Simulation summary

Task: estimate the r2SCAN+rVV10 result for C16H24Mn2N2O10 (space group P-1).
Answer: CV,m at 50 K 124 J/(mol K), CV,m at 100 K 254 J/(mol K), CV,m at 200 K 410 J/(mol K), CV,m at 298 K 529 J/(mol K), CV,m at 600 K 832 J/(mol K) and CV,m at 1000 K 1048 J/(mol K)

Task: estimate the r2SCAN+rVV10 result for MgSnSb (space group P21/m, no. 11).
Answer: energy above the ground-state hull 97 meV per atom, cohesive energy Ec 2.87 eV/atom, DOS(EF) 0.24 per eV per atom, bare Sommerfeld coefficient 1.71 mJ/(mol K²), volumetric mass density 5.39 g/cm^3 and ΔEf with SOC -0.180 eV/atom

Task: estimate the r2SCAN result for V4GaC2As (space group P-6m2, no. 187).
Answer: energy above the ground-state hull 32 meV per atom, cohesive energy Ec 5.54 eV/atom, DOS(EF) 0.52 per eV per atom, bare Sommerfeld coefficient 9.76 mJ/(mol K²) and volumetric mass density 6.55 g/cm^3

Task: estimate the PBEsol+DMFT result for MoSi2-type Ti2Zn (space group I4/mmm, no. 139).
Answer: Sommerfeld parameter γ 8.697 mJ/(mol K²)

Task: estimate the r2SCAN result for Cu6Au12Ge (space group R-3, no. 148).
Answer: energy above the ground-state hull 62 meV per atom, cohesive energy Ec 3.58 eV/atom, DOS(EF) 0.28 per eV per atom, bare Sommerfeld coefficient 12.7 mJ/(mol K²), volumetric mass density 15.58 g/cm^3 and ΔEf with SOC 0.009 eV/atom

Task: estimate the r2SCAN result for Mg13Mn (space group C2/m, no. 12).
Answer: energy above the ground-state hull 35 meV per atom, cohesive energy Ec 1.79 eV/atom, DOS(EF) 0.40 per eV per atom, bare Sommerfeld coefficient 13.3 mJ/(mol K²) and volumetric mass density 1.98 g/cm^3

Q: What does r2SCAN give for Mn3Pd2Au6 (space group C2/m)?
A: The energy above the ground-state hull is 82 meV per atom, the cohesive energy Ec is 3.74 eV/atom, the DOS(EF) is 0.28 per eV per atom, the bare Sommerfeld coefficient is 7.3 mJ/(mol K²), the volumetric mass density is 13.67 g/cm^3 and the ΔEf with SOC is -0.260 eV/atom.

Q: What does r2SCAN give for melilite-type Ba2ZnGe2OS6?
A: The S_vib(50 K) is 46 J/(mol K), the S_vib(100 K) is 130 J/(mol K), the S_vib(200 K) is 270 J/(mol K), the S_vib(298 K) is 371 J/(mol K), the S_vib(600 K) is 568 J/(mol K) and the S_vib(1000 K) is 716 J/(mol K).

Task: estimate the r2SCAN result for Ni2CoGe (space group I4/mmm, no. 139).
Answer: energy above the ground-state hull 75 meV per atom, cohesive energy Ec 4.60 eV/atom, DOS(EF) 0.72 per eV per atom, bare Sommerfeld coefficient 6.84 mJ/(mol K²) and volumetric mass density 9.20 g/cm^3

Task: estimate the r2SCAN result for SrCu2ZnAl (space group Imm2, no. 44).
Answer: energy above the ground-state hull 116 meV per atom, cohesive energy Ec 3.08 eV/atom, DOS(EF) 0.39 per eV per atom, bare Sommerfeld coefficient 4.55 mJ/(mol K²) and volumetric mass density 5.39 g/cm^3

Q: What does PBEsol+DMFT give for HfTaNb2Ge2 (space group I4mm)?
A: The Sommerfeld parameter γ is 5.862 mJ/(mol K²).

Q: What does r2SCAN give for Pt3In2 with Cu on 5 of 12 Pt sites and Zn on 2 of 8 In sites (remark: it fails the test of stability)?
A: The volume change on formation from the elements is -1.68 %, the ΔfH is -0.383 eV/atom and the reaction energy for formation from competing phases is 0.079 eV/atom.

Task: estimate the a learned potential, harmonic, on a structure that the potential relaxed and DFT didn't result for Na3C4S (space group Immm).
Answer: MLIP ratio of the top to the bottom of the first phonon gap (1 if gapless) 1, EZP (ML potential) 93.2 meV per atom and vibrational entropy at 298 K from a machine-learning potential 164.0 J/(mol K)

Q: What does r2SCAN give for MgZr2Ta (space group Pmmm)?
A: The energy above the ground-state hull is 111 meV per atom, the cohesive energy Ec is 5.16 eV/atom, the DOS(EF) is 1.17 per eV per atom, the bare Sommerfeld coefficient is 11.00 mJ/(mol K²), the volumetric mass density is 7.50 g/cm^3 and the ΔEf with SOC is 0.097 eV/atom.

Task: estimate the r2SCAN result for BaN4 (space group P-1, no. 2).
Answer: energy above the ground-state hull 21 meV per atom, cohesive energy Ec 4.63 eV/atom, DOS(EF) 0.45 per eV per atom, bare Sommerfeld coefficient 5.30 mJ/(mol K²) and volumetric mass density 3.88 g/cm^3

Q: What does PBEsol+DMFT give for ScZrRuFe (space group F-43m, no. 216)?
A: The Sommerfeld parameter γ is 8.256 mJ/(mol K²).

Task: estimate the r2SCAN result for Mn3ZnC (space group Pm-3m, no. 221).
Answer: energy above the ground-state hull 0.0 meV per atom, cohesive energy Ec 3.87 eV/atom, DOS(EF) 0.38 per eV per atom, bare Sommerfeld coefficient 4.45 mJ/(mol K²) and volumetric mass density 6.43 g/cm^3

Task: estimate the PBEsol+DMFT result for CrAs2 (space group Cmc21, no. 36).
Answer: Sommerfeld parameter γ 4.305 mJ/(mol K²)

Q: What does PBEsol+DMFT give for Hf2Ir2Co2InGa (space group P-4m2, no. 115)?
A: The Sommerfeld parameter γ is 24.496 mJ/(mol K²).

Task: estimate the PET-OMAD-S (machine-learned potential) result for HfWSi (space group Pnma).
Answer: frequency of the lowest Γ-point optical mode (negative values denote imaginary frequencies) 99.64 cm⁻¹, direction-averaged CLTE at room temperature 6.643 10⁻⁶/K, Grüneisen γ(300 K) 1.667, Cp(300 K) 67.98 J/(mol K) and S(298.15 K) 86.94 J/(mol K)

Q: What does r2SCAN give for La5MgIn6 (space group Immm, no. 71)?
A: The energy above the ground-state hull is 74 meV per atom, the cohesive energy Ec is 3.55 eV/atom, the DOS(EF) is 0.58 per eV per atom, the bare Sommerfeld coefficient is 16.4 mJ/(mol K²) and the volumetric mass density is 6.61 g/cm^3.

Q: What does r2SCAN give for Ir3Cu (space group C2/m, no. 12)?
A: The energy above the ground-state hull is 55 meV per atom, the cohesive energy Ec is 6.26 eV/atom, the DOS(EF) is 0.69 per eV per atom, the bare Sommerfeld coefficient is 6.48 mJ/(mol K²), the volumetric mass density is 19.45 g/cm^3 and the ΔEf with SOC is 0.050 eV/atom.

Task: estimate the PBEsol+DMFT result for the (100) surface of TaCo2Ni (space group I-4m2) (3.6 Å film).
Answer: Sommerfeld parameter γ 28.220 mJ/(mol K²)

Q: What does PET-MAD, harmonic, at constant volume, on a structure that the potential relaxed and DFT didn't give for MoGa2Si (space group C2/c)?
A: The constant-volume heat capacity CV at 298 K (MLIP, harmonic approximation) is 90.8 J/(mol K).